Calculated properties

Q: What does WC give for CaAg2S4 (space group I4_1/a, #88)?
A: The unit cell volume (28 atoms) is 575.8 Å³.

Q: What does DFT-r2SCAN give for tetragonal strontium titanate (space group I4/mcm, #140)?
A: The unit cell volume (Z = 4) is 238.4 Å³.